Crystal & Space group & Theory & Result \\
\hline
fcc palladium & - & r2SCAN & cell volume (4 atoms) 59.85 Å³ \\
In$_4$GaP$_5$ & R3m, #160 & GFN1-xTB (tight binding) & cell volume (hexagonal axes) 767.5 Å³; number of formula units Z 3 \\
Pd$_2$AuZn$_3$ & P4/mmm, #123 & PET-OMAD-S (machine-learned potential) & cell volume 85.38 Å³; number of formula units Z 1; volume per atom 14.23 Å³ \\
SnZr$_2$S$_2$Se$_4$ & C2, #5 & HSE06+D3(BJ) & cell volume (18 atoms) 425.0 Å³ \\
Ca$_2$Pd$_2$Sb & Fdd2, #43 & r2SCAN & cell volume (40 atoms) 922.4 Å³ \\
BaLaCu$_2$As$_2$ & P-3m1, #164 & LDA & cell volume (Z = 1) 131.1 Å³; volume per atom 21.84 Å³ \\
Sn3SiGe4C8 & Fmm2 & HSE06 & cell volume 834.7 Å³; number of formula units Z 4 \\
L12 TiAl3 & Pm-3m & MACE-MPA-0 (machine-learned potential) & cell volume 62.11 Å³; number of formula units Z 1 \\